PBEsol predicts that NiCoYB2 (space group I-4m2) has a softest optical mode frequency at q = 0 (negative if unstable) of 173.4 cm⁻¹, a phonon-limited basal-plane resistivity at 300 K of 24.19 micro-ohm cm, a ρph(300 K) along c of 13.55 micro-ohm cm, an e-ph coupling constant of 0.433 and an electron mean free path (EMFP) at 300 K of 6.459 nm.

r2SCAN+rVV10 predicts that RhMn2Te6 (space group P-31m) has a calculated E_gap with SO coupling of 0.00 eV.